Computed values

Y6Pd5Au [Immm] by r2SCAN -> reflectance (450 nm) 32 %, reflectance (550 nm) 47 %, reflectance (633 nm) 59 %, reflectance (650 nm) 58 %
InCuRh2 [P4/mmm, No. 123] by r2SCAN -> reflectance (450 nm) 54 %, reflectance (550 nm) 55 %, reflectance (633 nm) 56 %, reflectance (650 nm) 56 %
Ga2Cu4Ca3 [C2/m, No. 12] by r2SCAN -> reflectance (450 nm) 61 %, reflectance (550 nm) 68 %, reflectance (633 nm) 63 %, reflectance (650 nm) 63 %
PtIrZrSc [F-43m, No. 216] by r2SCAN -> reflectance (450 nm) 26 %, reflectance (550 nm) 37 %, reflectance (633 nm) 66 %, reflectance (650 nm) 69 %
SmNi2Sb2 [P4/nmm] by r2SCAN -> reflectance (450 nm) 47 %, reflectance (550 nm) 51 %, reflectance (633 nm) 53 %, reflectance (650 nm) 53 %
In2PtMg3La3 [P-62m, No. 189] by r2SCAN -> reflectance (450 nm) 54 %, reflectance (550 nm) 60 %, reflectance (633 nm) 55 %, reflectance (650 nm) 54 %
Al6AgBa [P4/mmm, No. 123] by r2SCAN -> reflectance (450 nm) 62 %, reflectance (550 nm) 58 %, reflectance (633 nm) 54 %, reflectance (650 nm) 54 %
MnTi6Te2 [P-62m, No. 189] by r2SCAN -> reflectance (450 nm) 51 %, reflectance (550 nm) 51 %, reflectance (633 nm) 56 %, reflectance (650 nm) 57 %
Zn6Ag5Sc [Immm, No. 71] by r2SCAN -> reflectance (450 nm) 66 %, reflectance (550 nm) 73 %, reflectance (633 nm) 75 %, reflectance (650 nm) 76 %
Pt8Ca3Sb [R3m, No. 160] by r2SCAN -> reflectance (450 nm) 53 %, reflectance (550 nm) 55 %, reflectance (633 nm) 55 %, reflectance (650 nm) 55 %
AuIr2Si4 [R-3m, No. 166] by r2SCAN -> reflectance (450 nm) 47 %, reflectance (550 nm) 43 %, reflectance (633 nm) 49 %, reflectance (650 nm) 51 %
CrVTi [I4mm, No. 107] by r2SCAN -> reflectance (450 nm) 52 %, reflectance (550 nm) 52 %, reflectance (633 nm) 53 %, reflectance (650 nm) 54 %
CaHfIr2Al [I-4m2] by r2SCAN -> reflectance (450 nm) 47 %, reflectance (550 nm) 43 %, reflectance (633 nm) 48 %, reflectance (650 nm) 49 %
YNi2GeP [I4mm] by r2SCAN -> reflectance (450 nm) 39 %, reflectance (550 nm) 45 %, reflectance (633 nm) 45 %, reflectance (650 nm) 46 %
RhZr4Mg [P4/mmm, No. 123] by r2SCAN -> reflectance (450 nm) 55 %, reflectance (550 nm) 60 %, reflectance (633 nm) 62 %, reflectance (650 nm) 62 %
SnPd2LaAs [P4/nmm, No. 129] by r2SCAN -> reflectance (450 nm) 40 %, reflectance (550 nm) 51 %, reflectance (633 nm) 49 %, reflectance (650 nm) 49 %